DFT results

At the r²SCAN level, hexagonal SrPd2Au3 (P6/mmm) shows an elastic constant (C11) of 162 GPa, an elastic constant (C12) of 83.3 GPa, an elastic constant (C13) of 82.8 GPa, an elastic constant (C33) of 213 GPa and an elastic constant (C44) of 43.8 GPa.
According to r2SCAN+U, monoclinic SrMn6O12 (C2/m) has an elastic constant (C11) of 209 GPa, an elastic constant (C12) of 74.6 GPa, an elastic constant (C13) of 105 GPa, an elastic constant (C22) of 327 GPa, an elastic constant (C23) of 106 GPa and an elastic constant (C33) of 211 GPa.
According to r²SCAN, monoclinic SrAu4 (C2/m) has an elastic constant (C44) of 8.8 GPa, an elastic constant (C55) of 24.8 GPa, an elastic constant (C66) of 16.9 GPa, an elastic constant (C15) of -12.7 GPa, an elastic constant (C25) of 7.9 GPa and an elastic constant (C35) of -18.4 GPa.
At the r2SCAN+rVV10 level, MoTeS (R3m) shows an elastic constant (C11) of 176 GPa, an elastic constant (C12) of 42.8 GPa, an elastic constant (C13) of 15.7 GPa, an elastic constant (C33) of 50.5 GPa, an elastic constant (C44) of 20.0 GPa and an elastic constant (C14) of 4.9 GPa.
At the r²SCAN level, rhombohedral HfNb3Co8 (R3m) shows an elastic constant (C11) of 344 GPa, an elastic constant (C12) of 143 GPa, an elastic constant (C13) of 124 GPa, an elastic constant (C33) of 343 GPa, an elastic constant (C44) of 74.5 GPa and an elastic constant (C14) of -25.7 GPa.
At the r²SCAN level, triplite LiCu(SO4)F shows an elastic constant (C11) of 134 GPa, an elastic constant (C12) of 53.6 GPa, an elastic constant (C13) of 27.1 GPa, an elastic constant (C22) of 228 GPa, an elastic constant (C23) of 29.9 GPa and an elastic constant (C33) of 65.5 GPa.
According to r²SCAN, orthorhombic NaCdAlF6 (Pnma) has an elastic constant (C44) of 25.9 GPa, an elastic constant (C55) of 29.0 GPa and an elastic constant (C66) of 27.0 GPa.
According to r2SCAN+rVV10, C10H22O4SeSn2 (P-1) has an elastic constant (C11) of 19.9 GPa, an elastic constant (C12) of 8.4 GPa, an elastic constant (C13) of 9.5 GPa, an elastic constant (C22) of 32.3 GPa, an elastic constant (C23) of 8.4 GPa and an elastic constant (C33) of 13.9 GPa.
At the r2SCAN+U level, monoclinic SrFe2(PO4)2 (P21/c) shows an elastic constant (C46) of 5.8 GPa.
According to r²SCAN, orthorhombic YCrSi2 (Cmcm) has an elastic constant (C11) of 164 GPa, an elastic constant (C12) of 61.4 GPa, an elastic constant (C13) of 46.9 GPa, an elastic constant (C22) of 210 GPa, an elastic constant (C23) of 74.8 GPa and an elastic constant (C33) of 164 GPa.
According to r²SCAN, orthorhombic LaPd2Au2Zn (Cmmm) has an elastic constant (C44) of 17.6 GPa, an elastic constant (C55) of 47.6 GPa and an elastic constant (C66) of 32.7 GPa.